## Na4MnOF4 (P3m1)
r2SCAN+U results
volume of the conventional unit cell: 249.2 Å³
number of formula units Z: 2
volume per atom: 12.46 Å³

## C₂NSc₆ (C2/m, no. 12)
GGA-PBEsol results
volume of the unit cell: 299.1 Å³
number of formula units Z: 2
volume per atom: 16.62 Å³